{"formula": "C1 N2 V6", "sg": "P312", "xc": "PBEsol", "volume of the unit cell (9 atoms) [Å³]": 92.59}
{"formula": "Cl1 Y1", "sg": "C2/m", "xc": "HSE06+D3(BJ)", "volume of the unit cell (8 atoms) [Å³]": 214.4}
{"formula": "Cd1 Mg1 Se10 Zn8", "sg": "P3m1", "xc": "r2SCAN", "volume of the unit cell [Å³]": 473.4, "number of formula units Z": 1}
{"formula": "YAl2N3", "sg": "P-3m1", "xc": "PBEsol", "volume of the unit cell (6 atoms) [Å³]": 61.65}
{"formula": "Be4 S3 Se1", "sg": "Amm2", "xc": "PET-OMAD-S (machine-learned potential)", "volume of the unit cell [Å³]": 248.5, "number of formula units Z": 2}
{"formula": "ordered Cs0.5Rb0.5ZnSb0.5P0.5", "sg": "P-3m1", "xc": "SOGGA", "volume of the unit cell [Å³]": 361.6, "number of atoms in the cell": 12}
{"formula": "Co1 Nb6 Rh1", "sg": "P-4m2", "xc": "MACE-MPA-0 (machine-learned potential)", "volume of the unit cell (16 atoms) [Å³]": 268.5, "volume per atom [Å³]": 16.78}
{"formula": "C2 Co1 Fe4 Ge1", "sg": "I4/mcm", "xc": "PBE", "volume of the unit cell [Å³]": 309.1, "number of formula units Z": 4}